First-principles data

compound & space group & system & method & remark & result \\
\hline
Sn0.857Nb0.143Se2 & No. 164 & random solid solution & r²SCAN+rVV10 & - & mean abs. μ_spin in Nb spheres 0.23 μ_B \\
Mg0.125Cu0.875WO4 & P2/c & random alloy & r2SCAN & The cell didn't keep the structure that is given, since it was strained by 7%, so its values are those of a distorted form & mean abs. μ_spin in Cu spheres 0.69 μ_B \\
(Co0.75Rh0.25)2MnSn & No. 225 & random solid solution & r2SCAN & - & mean abs. μ_spin in Co spheres 1.21 μ_B; mean abs. μ_spin in Rh spheres 0.21 μ_B; mean abs. μ_spin in Mn spheres 3.54 μ_B; mean abs. μ_spin in Sn spheres 0.05 μ_B \\
(Nb0.875Fe0.125)2O5 & No. 15 & random solid solution & r2SCAN & - & mean abs. μ_spin in Fe spheres 1.94 μ_B \\
Ca3SrIrO6 & No. 167 & random solid solution & r2SCAN & - & mean abs. μ_spin in Ir spheres 0.46 μ_B; mean abs. μ_spin in O spheres 0.05 μ_B \\
Ru0.75Ti0.25O2 & P42/mnm & random alloy & r2SCAN & - & mean abs. μ_spin in Ru spheres 0.90 μ_B \\
Ga0.75Cu0.25N & No. 186 & random solid solution & r2SCAN & - & mean abs. μ_spin in Cu spheres 0.56 μ_B; mean abs. μ_spin in N spheres 0.15 μ_B \\
Cr1.25Ta3.75Si3 & No. 140 & random solid solution & r2SCAN & - & mean abs. μ_spin in Cr spheres 2.16 μ_B \\
Cd0.75Cr0.25Se & P63mc & random alloy & r²SCAN+rVV10 & - & mean abs. μ_spin in Cr spheres 3.46 μ_B \\
Ir0.5Rh0.5O2 & No. 136 & random solid solution & r2SCAN & - & mean abs. μ_spin in Ir spheres 0.08 μ_B; mean abs. μ_spin in Rh spheres 0.10 μ_B \\
Cd0.25Mn0.75Se & No. 186 & random solid solution & r²SCAN+rVV10 & - & mean abs. μ_spin in Mn spheres 4.25 μ_B \\
Ga0.938V0.062N & P63mc & random alloy & r2SCAN & - & mean abs. μ_spin in V spheres 1.47 μ_B \\
(Lu0.25Gd0.75)2O3 & No. 206 & random solid solution & r2SCAN & - & mean abs. μ_spin in Gd spheres 6.85 μ_B \\